Simulation summary

CaF2-type NiSi2; PBEsol; cell volume V 156.5 Å³; number of atoms in the cell 12
MgTi2V2N5 (Pm); r2SCAN; volume of the conventional unit cell 181.0 Å³; number of atoms in the cell 20; volume per atom 9.050 Å³
HgI2-type ZnCl2; PBE+D3(BJ); cell volume V 144.5 Å³; number of formula units Z 2
La3Bi5O12 (P-1); r2SCAN+U; unit cell volume (Z = 2) 715.2 Å³